{"formula": "TaCo₂Te₃", "sg": "P2₁/m", "case": "free-standing 2D crystal, 2 monolayers", "xc": "rev-vdW-DF2", "work function Φ [eV]": 4.7}
{"formula": "Zr₂NiIr", "sg": "P2₁/m", "xc": "DFT (r2SCAN)", "average QTAIM charge of Zr [e]": 1.59, "average QTAIM charge of Ni [e]": -1.09, "average QTAIM charge of Ir [e]": -2.09}